r²SCAN+rVV10 and r²SCAN predicts that CaSrSb (I4/mmm) has an αh of 1.09, a binding energy of the hole polaron of 20 meV, a polaronic hole mass of 1.8 mₑ and a ⟨ħω_LO⟩ of 18 meV.
r²SCAN+rVV10 and r²SCAN gives Cu2MoTe4 (I-42m) an αh of 0.072, a binding energy of the hole polaron of 1.2 meV, a polaronic hole mass of 0.44 mₑ and a ⟨ħω_LO⟩ of 16 meV.
DFT-r2SCAN predicts that ordered Ga0.2Al0.8P (Imm2) has an αh of 0.372, a binding energy of the hole polaron of 22 meV and a ⟨ħω_LO⟩ of 58 meV.
DFT-r2SCAN predicts that Bi3O7As (R3m) has an αh of 5.17, a binding energy of the hole polaron of 238 meV and a ⟨ħω_LO⟩ of 42 meV.